DFT results

Formula; Symmetry; Case; Theory; Remark; Result
SSc2Se2; C2/m; -; r2SCAN; -; "dE_g/dP -65.3 meV/GPa; calculated change in band gap per unit volumetric strain 3.58 eV; calculated logarithmic volume derivative of the minimum direct bandgap 1.90 eV; bulk modulus under hydrostatic loading 54.9 GPa"
AuAsTe; Pca21; -; r2SCAN; -; r2SCAN-calculated gap in the absence of spin-orbit effects 0.49 eV
O6Ta2Ti; C2/m; -; HSE06; -; "optical permittivity ε_opt 7.16; index of refraction 2.68; birefringence Δn 0.996; electronic zero-frequency reflectivity R(0) 0.208; electronic contribution to the polarizability 16.6 Å³ per formula unit"
CsK2CdH5; I4/mcm; -; r2SCAN; -; ΔEf -0.3 eV per atom
MgV2O4; I41/a; (110) surface, ending in half a plane of Mg over V2O4, pattern: 1 of 2 that end so, from the bulk band edges; HSE06; -; surface electron affinity (EA) 2.2 eV
(110) CuO6Y3 surface; P-1; 8.6 Å slab; PBEsol; -; surface formation energy 1.1 J m-2
WRh3/SiGe(110) Schottky junction; -; -; r2SCAN with HSE06 band edges; this method failed its lab check; "φBn 0.63 eV; φBp 0.40 eV"
CuF4Tl2; I4/mmm; -; r2SCAN+U; -; "electron occupation of the 2p subshell per fluorine atom 5.7; occupied F 2p band center relative to the valence band maximum -3.32 eV"
α-cadmium diphosphide; -; under 2 GPa; PBEsol; -; CBM effective mass 0.49 m0
iridium sesquisulfide; Pbcn; Br at the S position, 8d (0.15, 0.11, 0.39), at the defect's most favourable chemical potentials; r2SCAN with HSE06 band edges; further charges may be stable; formation energy (EF = Eg/2) 2.37 eV
B2C2Gd; P4/mbm; -; r2SCAN; -; "dip position in the reflection spectrum 500 nm; reflectance at the local minimum of the reflection spectrum 21 %"
ILa5Sn3; P63/mcm; -; r2SCAN; metallic, and in good metals electrons carry most of the heat; "bulk/shear modulus ratio 1.69; longitudinal elastic wave velocity (vl) 3.76 km s⁻¹; shear wave velocity 2.16 km s⁻¹; mean sound velocity vm 2.40 km s⁻¹; θD 223 K; minimum lattice thermal conductivity 0.44 W/m·K"
NpO6Sr2Tl2; C2/m; -; r2SCAN; -; "electron density-of-states effective mass 2.9 m0; effective conduction band density of states (300 K) 1.2e+20 cm⁻³; ΔE to next CB (same spin) 0.02 eV; energy offset to the CBM of the other spin channel 0.07 eV; hole DOS mass mdh 26 m0; Nv at 300 K 3.3e+21 cm⁻³"
CeAc2UO8; P2/m; -; r2SCAN; -; "formation energy relative to the convex hull 39 meV/atom; E_coh 6.87 eV per atom; theoretical density 8.86 g cm⁻³; E_form (SOC) -3.622 eV per atom"
Y2Au3Si2; C2/m; -; r2SCAN; -; "elastic modulus c44 43.5 GPa; elastic modulus c55 43.2 GPa; elastic modulus c66 59.6 GPa; elastic modulus c15 2.5 GPa; elastic modulus c25 -1.3 GPa; elastic modulus c35 -0.6 GPa"
NiAlCrO4; P41; -; r2SCAN+U; -; "hole effective mass mh* in the (001) plane 24 m0; mh* along c 5.3 m0"